Formula & Space group & Method & Result \\
\hline
MgHf$_2$In & Fm-3m & DFT-PBEsol & unit cell volume (16 atoms) 329.8 Å³; volume per atom 20.61 Å³ \\
In$_3$B$_2$NAs$_4$ & Imm2 & DFT-r2SCAN & unit-cell volume (20 atoms) 391.0 Å³ \\
GaAl$_3$NSb$_3$ & Cm & DFT-PBE & volume of the conventional unit cell (Z = 2) 389.7 Å³ \\
ScInAlN$_3$ & Imm2 & SevenNet-l3i5 (machine-learned potential) & unit cell volume 133.1 Å³; number of atoms in the cell 12 \\
CuAg$_3$Ge$_2$S$_4$Te$_2$ & P1 & DFT-PBEsol & unit cell volume (12 atoms) 278.5 Å³ \\
Li$_2$ScIn & P6$_3$/mmc & DFT-r2SCAN & cell volume V (Z = 2) 144.4 Å³ \\
Na3Au2Sn & Fmm2 & DFT-r2SCAN & unit cell volume 559.2 Å³; number of formula units Z 4 \\
Sr$_4$Pd$_3$Sn & Pmm2 & DFT-r2SCAN & volume of the unit cell 237.4 Å³; number of formula units Z 1 \\
C2H4Sb4 & Cc & PET-MAD-S 1.6+D3(BJ) (machine-learned potential) & unit-cell volume 803.3 Å³; number of atoms in the cell 40 \\
cubic perovskite potassium tin triiodide & Pm-3m & DFT-r2SCAN & unit-cell volume (Z = 1) 236.7 Å³ \\
FeMn$_2$CoAl$_2$ & I4/mmm & DFT-r2SCAN & volume of the conventional unit cell 309.7 Å³; number of formula units Z 4 \\
mercury thioindate thiospinel & - & revTPSS & unit cell volume (Z = 8) 1318 Å³ \\
Ti$_2$IrH$_2$ & I4/mmm & DFT-r2SCAN & volume of the conventional unit cell (Z = 2) 101.9 Å³ \\
alpha-molybdenum diboride & P6/mmm & DFT-PBEsol & unit-cell volume 25.92 Å³; number of atoms in the cell 3; volume per atom 8.639 Å³ \\
ThGa$_2$ & I4$_1$/amd & DFT-r2SCAN & unit cell volume (12 atoms) 266.0 Å³; volume per atom 22.17 Å³ \\
Sr$_2$Pb$_2$As$_3$Cl$_3$ & Cm & DFT (LDA) & unit cell volume 535.4 Å³; number of formula units Z 2 \\
h-InMnO$_3$ & P6$_3$cm & PBE+U & unit cell volume 363.3 Å³; number of atoms in the cell 30; volume per atom 12.11 Å³ \\
CaGeN$_2$ & I-42d & DFT-r2SCAN & unit-cell volume 210.2 Å³; number of atoms in the cell 16 \\
Cu$_2$RhAl$_3$ & P4/mmm & DFT-r2SCAN & conventional cell volume (6 atoms) 78.26 Å³ \\
Ti2Pt3 & C2/m & DFT-r2SCAN & volume of the unit cell 153.7 Å³; number of formula units Z 2 \\
Sr$_3$Ge$_2$N$_2$ & P2$_1$/m & DFT-PBE & unit cell volume 317.7 Å³; number of atoms in the cell 14 \\
zinc-blende aluminum monophosphide & - & DFT-PBEsol & unit cell volume (Z = 4) 163.8 Å³; volume per atom 20.47 Å³ \\
Pd3Pb & Pm-3m & DFT-PBEsol & volume of the unit cell (4 atoms) 65.85 Å³ \\
NbSiC$_2$ & P6$_3$mc & TPSS & conventional cell volume 99.42 Å³; number of formula units Z 2; volume per atom 12.43 Å³ \\